Calculated properties

formula & symmetry & functional & average volume per atom [Å³/atom] \\
\hline
Zr2Ti4TaMoGe4 & I4mm & r2SCAN meta-GGA & 17 \\
Na3SbBr6 & P2_1/c & r2SCAN+rVV10 & 29 \\